DFT results

Mo2RuB2 (space group Pnnm) by r²SCAN -> avg. Bader charge (Mo) 0.84 e, avg. Bader charge (Ru) -0.38 e, avg. Bader charge (B) -0.65 e
PrBO₃ (praseodymium borate) (space group Pnma, No. 62), Tm-on-Pr substitution by r2SCAN with HSE06 band edges -> E_ZPL (electron capture, initial charge +1) 5.50 eV, E_rel (e⁻ capture at q = +1) 1.19 eV, average vibrational quantum for electron capture by a centre of charge +1 74 meV, classical energy barrier to non-radiative electron capture by the defect in charge state +1 3.88 eV, PL peak position for radiative electron capture by the +1 charge state 4.30 eV, 300 K emission peak width (FWHM) for capture of a CBM electron by the +1 charge state 0.74 eV
As₂O₃ (arsenic trioxide) (space group P2₁, No. 4) by r2SCAN and r2SCAN+rVV10 (remark: signs depend on the cell's orientation) -> Pockels coefficient r22 0.97 pm/V, Pockels coefficient r12 -0.54 pm/V, Pockels coefficient r32 -0.53 pm/V, Pockels coefficient r61 -0.27 pm/V, Pockels coefficient r52 -0.21 pm/V, Pockels coefficient r63 -0.04 pm/V
FeRh₂Ge (space group I4/mmm, No. 139) by r²SCAN -> K0 221 GPa